Formula; Theory; Arithmetic mean of the Voigt and Reuss shear moduli [GPa]; Young's modulus E in the Hill approximation [GPa]; c11 [GPa]; c12 [GPa]; c44 [GPa]; experimental value
B1 magnesium oxide; DFT (PBEsol); 124.9; 296.4; 291.9; 90.32; 144.2; shear modulus 130 GPa (rock salt, 293 K), Young's modulus 310 GPa (NaCl type, polycrystal), C11 286 GPa (single crystal, 298 K, adiabatic), C12 95.36 GPa (single crystal, 298 K), C44 156.13 GPa (single crystal, 298 K)